Simulation summary

Calculations on Mg3Cr2Si3O12 (space group #230) with r²SCAN+U (remark: the crystal is unstable) yield a −ΔE_rxn with H2O(s) of 2.05 eV per molecule.